Computed values

formula	symmetry	case	measured	theory	remark	result
CrNa₃Cl₆	P3̄1c	-	formation enthalpy = -1.803 eV/atom	r²SCAN+U	-	heat of formation -1.82 eV atom⁻¹
AlIn₄PAs₄	Imm2	1.5 GPa	-	r2SCAN	-	lowest Γ-point phonon frequency excluding acoustic modes (imaginary reported as negative) 46.17 cm⁻¹
a-Al₂O₃	-	Al-site Pb, averaged over sites	-	HSE06	this method missed its lab check; a learned potential made the glass	vertical charge transition level above the VBM, charge +1 to 0 4.05 eV; E_C − E_t, vertical transition +1 → 0 1.42 eV; vertical charge transition level above the VBM, charge 0 to +1 0.58 eV; E_C − E_t, vertical transition 0 → +1 4.88 eV; vertical charge transition level above the VBM, charge 0 to -1 3.52 eV; E_C − E_t, vertical transition 0 → -1 1.94 eV
Ba(IO₃)₂·H₂O	C2/c	-	-	r2SCAN	-	NN H–O separation 0.97 Å; NN I–O separation 1.80 Å; NN Ba–O separation 2.69 Å
Li₁₂K₂Te₇	P3̄	-	-	r2SCAN	-	K 3p electron count per atom (filled states) 6.0; band center ε_3p − E_VBM of occupied K states -14.30 eV; Te 5s electron count per atom (filled states) 1.8; band center ε_5s − E_VBM of occupied Te states -10.36 eV; Te 5p electron count per atom (filled states) 5.3; band center ε_5p − E_VBM of occupied Te states -1.90 eV
Ga₆Pt₄La	P6̄m2	-	-	r2SCAN	-	DOS at E_F with SOC 0.39 per eV per atom
PdLaMgSi₂	I4̄m2	-	-	MACE-MPA-0 (machine-learned potential)	-	lowest Γ-point phonon frequency excluding acoustic modes (imaginary reported as negative) 88.31 cm⁻¹
Fm-3m LaBi(100) on P63/mmc WS2(0001)	-	-	-	r²SCAN+rVV10	-	shortest distance across the interface 3.27 Å; interface dipole barrier -0.41 eV
ScHfZr2N	P4/mmm	-	-	r2SCAN	-	plasma energy ħω_p 3.21 eV; Fermi-surface rms average of v_F 2.92 ×10⁵ m/s; product of resistivity and mean free path 14.6 ×10⁻¹⁶ Ω m²; lowest plasma frequency ω_p 2.89 eV; Drude plasma energy (maximum over directions) 3.35 eV; ρλ product along the best axis 13.2 ×10⁻¹⁶ Ω m²
(112̄0)-oriented ordered Hg₀.₅Cd₀.₅O surface	R3̄m	terminated by HgCdO₂ over HgCdO₂	-	r2SCAN	-	surface energy per unit area 0.58 J m⁻²
YScFe4	F-43m	-	-	r²SCAN with spin–orbit coupling	-	m_orb(Y) for M ∥ a -0.005 Bohr magnetons; m_orb(Sc) for M ∥ a -0.003 Bohr magnetons; m_orb(Fe) for M ∥ a 0.037 Bohr magnetons
Ga₅AuCa	P4/mmm	-	-	r2SCAN	-	computed band-gap energy (incl. SOC) 0.00 eV